Simulation summary

1. NiV2S6 in C2/m: HSE06 calculated energy band gap 0.00 eV
2. FeZn$_2$ in I4$_1$/amd: r2SCAN calculated energy band gap 0.00 eV